DFT results

When K₂SnTeO₆ (P3̄1c) is calculated with r2SCAN+rVV10, the net magnetization is 0.0 Bohr magnetons per atom.
We ran r2SCAN on Y5P4 (I4/m) and found that its net magnetization is 0.0 Bohr magnetons per atom.
We ran PBE on UMgOs₂ (Fm3̄m) and found that its net magnetization is 0.2 Bohr magnetons per atom.
We ran r2SCAN on BAsO₃ (P2₁) and found that its net magnetization is 0.0 Bohr magnetons per atom.
We ran HSE06 on CoTeO₄ (I4₁md) and found that its net magnetization is 0.0 Bohr magnetons per atom.
When Hg₄SiSe₆ (Cc) is calculated with r2SCAN+rVV10, the net magnetization is 0.0 Bohr magnetons per atom.
When BiIrF₆ (R3̄) is calculated with r2SCAN, the net magnetization is 0.0 Bohr magnetons per atom.
We ran r2SCAN on Na₂CaO₂ (Cc) and found that its net magnetization is 0.0 Bohr magnetons per atom.